Calculations on U3Sb2Te (P-3m1, trigonal) with r2SCAN+rVV10 yield a mean atomic volume of 31 Å^3/atom. With DFT-r2SCAN, we obtain for intermetallic Cu3Ag (C2/c, monoclinic) a N_3d(EF) of Cu in states/(eV·Cu atom) of 0.088 and a N_4d(EF) of Ag in states/(eV·Ag atom) of 0.048. With DFT-r2SCAN, we obtain for Ti2AlSi2 (P4/mbm) a plasma frequency ωp of 3.03 eV, a root mean square (RMS) electron velocity on the Fermi surface of 3.26 ×10⁵ m/s, a product of electrical resistivity ρ and carrier mean free path λ of 18.8 ×10⁻¹⁶ Ω m², a smallest principal plasma frequency of 2.92 eV, a maximum plasma energy ħω_p of 3.24 eV and a resistivity × MFP along the best axis of 16.8 ×10⁻¹⁶ Ω m². Calculations on intermetallic TaWMo2Co12 (P-6m2, hexagonal) (ε_biax = +1% in the (0001) plane) with DFT-r2SCAN yield an a of 5.125 Å, a c-axis lattice parameter of 8.133 Å, a volumetric mass density of 11.34 g cm⁻³, a ⟨dNN⟩ of 2.487 Å, a shortest bond length from W to its first coordination sphere of 2.529 Å and a longest W–X distance (X = first-shell neighbor) of 2.563 Å. With DFT-r2SCAN, we obtain for CaScPt2Ga (I-4m2) a shear modulus μ of 26.3 GPa, an elastic modulus (E) of 72.6 GPa, a Poisson's ratio ν of 0.38, a volumetric mass density of 8.94 g cm⁻³, a bulk modulus of elasticity of 102 GPa and a universal anisotropy index A^U of 1.2. With PET-OMat-S (machine-learned potential), we obtain for intermetallic Hf3TiFe8 (R3m, rhombohedral) a lowest q = 0 optical phonon frequency ν_opt (minus sign if imaginary) of 77.96 cm⁻¹. With r2SCAN+rVV10, we obtain for HI2O5F (P1, triclinic) a heat of formation of -0.6 eV atom⁻¹. Calculations on Sc4P3S (Cmmm) with DFT-r2SCAN (remark: metallic, and in good metals electrons carry most of the heat) yield a K/G of 1.40, a longitudinal acoustic velocity of 7.70 km s⁻¹, a transverse sound velocity of 4.65 km s⁻¹, an average acoustic velocity of 5.15 km s⁻¹, a characteristic Debye temperature Θ of 579 K and a glass limit of κ_lat of 1.4 W/(m·K). With SevenNet-0 (machine-learned potential), we obtain for intermetallic BaPd2Ga (R-3m, rhombohedral) a mean atomic volume of 24 Å^3/atom. With DFT-r2SCAN, we obtain for Cu2InAlSe3S (P1, triclinic) (remark: signs depend on the cell's orientation) a SHG coefficient d32 of -28.3 pm/V, a SHG coefficient d31 of 18.9 pm/V, a SHG coefficient d14 of 12.4 pm/V, a SHG coefficient d13 of 12.4 pm/V, a SHG coefficient d11 of 11.9 pm/V and a SHG coefficient d12 of 4.03 pm/V. With DFT-PBEsol, we obtain for hafnium zirconium tungsten nitride (HfZr3W4N4) (I4mm, tetragonal) a C33 of 528.0 GPa, a C44 of 134.2 GPa, a Poisson's ratio (Hill) of 0.264, a polycrystalline longitudinal sound velocity of 6.135 km s⁻¹, a polycrystalline shear wave velocity of 3.477 km s⁻¹ and a ΘD (elastic) of 486.7 K. Calculations on Cd3ZnSe4 (R3m) with DFT-r2SCAN yield a mean atomic volume of 27 Å^3/atom. With DFT-r2SCAN, we obtain for lithium zirconium arsenide (Li2ZrAs2) (P-3m1, trigonal) an As quadrupolar asymmetry parameter ηQ of 0.00, an absolute value of the nuclear quadrupole coupling constant of arsenic of 5.55 MHz and a max. NQR freq. (As) of 2.78 MHz. With r2SCAN+D3(BJ), we obtain for In2GaTeSe2 (P3m1) a lowest q = 0 optical phonon frequency ν_opt (minus sign if imaginary) of 13.67 cm⁻¹. Calculations on magnesium zinc oxide (Mg2Zn3O5) (Imm2, orthorhombic) (ε_biax = -3% in the (001) plane) with MACE-MPA-0 (machine-learned potential) yield a mean atomic volume of 12 Å^3/atom. With DFT-HSE06, we obtain for Cs2PbCl2At2 (I4/mmm, tetragonal) (at a pressure of 3 GPa) a lowest q = 0 optical phonon frequency ν_opt (minus sign if imaginary) of 22.06 cm⁻¹. With DFT-PBEsol, we obtain for calcium platinum palladium phosphide (Ca2Pt2Pd2P3) (I-4m2, tetragonal) a mean atomic volume of 17 Å^3/atom. Calculations on ZnIn2GeN4 (I-42m) with DFT-r2SCAN yield a Kurtz–Perry effective second-harmonic generation coefficient dKP of 5.06 pm/V, a largest nonlinear optical coefficient d with fundamental and second harmonic polarised in the same direction of 6.91 pm/V and a Miller coefficient of 0.023 pm/V. Calculations on crystalline MoZr deposited on ZrO2 with r2SCAN with HSE06 band edges (remark: a learned potential made the glass; doubtful) yield an EF − Ev at the interface of 4.172 eV. With DFT-r2SCAN, we obtain for intermetallic Zr3Pd4Bi4 (I-42m, tetragonal) a K/G of 2.57, a longitudinal acoustic velocity of 3.99 km s⁻¹, a transverse sound velocity of 2.02 km s⁻¹, an average acoustic velocity of 2.26 km s⁻¹, a characteristic Debye temperature Θ of 232 K and a glass limit of κ_lat of 0.53 W/(m·K). Calculations on intermetallic Lu3Tl5 (Cmcm, orthorhombic) with DFT-r2SCAN yield a small-sphere absorption in water over the 400–700 nm range of 15 μm²/μm³ and a small-sphere absorption in water over the 700–1350 nm range of 3.6 μm²/μm³. With r2SCAN+rVV10, we obtain for sodium cerium silver selenide (Na3Ce2AgSe6) (C2/m, monoclinic) a zz component of the Ag electric-field-gradient tensor in its principal axis system of 1.63 ×10²¹ V/m² and an Ag quadrupolar asymmetry parameter ηQ of 0.01. With DFT-r2SCAN, we obtain for intermetallic V3Mn8In (P3m1, trigonal) an average QTAIM atomic volume of V of 13.1 Å3, an average QTAIM atomic volume of Mn of 14.4 Å3 and an average QTAIM atomic volume of In of 19.4 Å3. Calculations on Mg3Ga8 (C2/m) with DFT-r2SCAN yield a C11 of 84.6 GPa, a C12 of 44.1 GPa, a C13 of 48.0 GPa, a C22 of 83.6 GPa, a C23 of 41.9 GPa and a C33 of 83.6 GPa.